Simulation summary

At the DFT-PBEsol level, Mg2Cd3O5 [Imm2, no. 44] shows a volume of the conventional unit cell of 286.1 Å³ and a number of formula units Z of 2.

At the r2SCAN+SOC level, HfNi6Sn [P4/mmm, no. 123] shows a volume of the conventional unit cell of 100.4 Å³ and a number of formula units Z of 1.

At the MACE-MPA-0 (machine-learned potential) level, W5SiN6 [P3m1, no. 156] shows a volume of the conventional unit cell of 138.0 Å³, a number of atoms in the cell of 12 and a volume per atom of 11.50 Å³.

At the DFT-r2SCAN level, zinc tantalate [P-31m, no. 162] shows a volume of the conventional unit cell (Z = 4) of 414.0 Å³.

According to DFT-r2SCAN, Hf4CN2 [C2/m, no. 12] has a volume of the conventional unit cell of 189.8 Å³ and a number of atoms in the cell of 14.

At the DFT-r2SCAN level, CaTi2SnO6 [I4mm, no. 107] shows a volume of the conventional unit cell (Z = 2) of 255.6 Å³.

At the rev-vdW-DF2 level, GdFeO3-type YTiO3 shows a volume of the conventional unit cell of 229.8 Å³ and a number of atoms in the cell of 20.

At the r2SCAN+rVV10 level, VWTe4 [Pmn21, no. 31] shows a volume of the conventional unit cell of 299.6 Å³ and a number of atoms in the cell of 12.